Calculations on B_C in rhombohedral TaNbCN in R3m (1 of 7 replaced) with DFT-LDA yield an electronic density of states near the Fermi level (within about 0.4 eV) of 0.316 states/eV per atom. With PBE+D3(BJ), we obtain for ZnSiN2 in R3m an elastic stiffness coefficient c13 of 90.76 GPa, an elastic stiffness coefficient c33 of 366.1 GPa, an elastic stiffness coefficient c44 of 73.95 GPa, a polycrystalline Poisson's ratio ν (Hill average) of 0.282, a v_L (polycrystal) of 7.910 km s⁻¹ and an aggregate shear-wave velocity V_S of 4.360 km s⁻¹. Calculations on the (001) surface of ZnBi2O6 in P42/mnm (14.9 Å film) with DFT (PBE) yield an average distance from each atom to its closest neighbor of 2.090 Å, a z_max − z_min of the slab's atomic positions of 13.73 Å and a min. internuclear distance of 2.008 Å. With r2SCAN+D3(BJ), we obtain for a sheet of HfZr2SnS8 in Cm (2 layers) (remark: doubtful: differences from other cells or methods may come from unequal k-meshes, smearings or other settings) a hole effective mass (harmonic mean over directions) of 0.379 m_e.